Simulation summary

## Tl2TaCl4F2 (space group C2/m)
r²SCAN+rVV10 shifted to the HSE06 gap results
computed onset above band gap: 0.13 eV
onset of direct absorption at 10 per μm: 2.42 eV
direct absorption at 589 nm: 0.00 per μm
efficiency of an ideal solar cell 0.5 μm thick by direct absorption: 11.2 %

## RbDyMgTe3 (space group Cmcm)
r²SCAN+rVV10 shifted to the HSE06 gap results
remark: 4f levels left out
computed onset above band gap: 0.16 eV
onset of direct absorption at 10 per μm: 2.99 eV
direct absorption at 589 nm: 0.00 per μm
efficiency of an ideal solar cell 0.5 μm thick by direct absorption: 11.8 %

## BaMnBr5 (space group C2/c)
r²SCAN+U+rVV10 shifted to the HSE06 gap results
computed onset above band gap: 0.15 eV
onset of direct absorption at 10 per μm: 1.76 eV
efficiency of an ideal solar cell 0.5 μm thick by direct absorption: 27.9 %

## Na4BiIn3S8 (space group R-3m)
r²SCAN shifted to the HSE06 gap results
computed onset above band gap: 1.03 eV
onset of direct absorption at 10 per μm: 3.14 eV
direct absorption at 589 nm: 0.00 per μm
efficiency of an ideal solar cell 0.5 μm thick by direct absorption: 2.4 %

## LaCrS3 (space group Pnma)
r²SCAN shifted to the HSE06 gap results
computed onset above band gap: 0.64 eV
onset of direct absorption at 10 per μm: 2.15 eV
direct absorption at 589 nm: 7.2 per μm
efficiency of an ideal solar cell 0.5 μm thick by direct absorption: 17.2 %

## PbBiSbO6 (space group P-31c)
r²SCAN shifted to the HSE06 gap results
computed onset above band gap: 0.46 eV
onset of direct absorption at 10 per μm: 3.34 eV
direct absorption at 589 nm: 0.00 per μm
efficiency of an ideal solar cell 0.5 μm thick by direct absorption: 4.8 %

## CsSiHTeSe (space group Cm)
r²SCAN+rVV10 shifted to the HSE06 gap results
computed onset above band gap: 0.17 eV
onset of direct absorption at 10 per μm: 3.76 eV
direct absorption at 589 nm: 1.8 per μm
efficiency of an ideal solar cell 0.5 μm thick by direct absorption: 17.2 %

## K4La3NpSe8 (space group R-3m)
r²SCAN+rVV10 shifted to the HSE06 gap results
computed onset above band gap: 0.10 eV
onset of direct absorption at 10 per μm: 3.87 eV
direct absorption at 589 nm: 0.62 per μm
efficiency of an ideal solar cell 0.5 μm thick by direct absorption: 18.7 %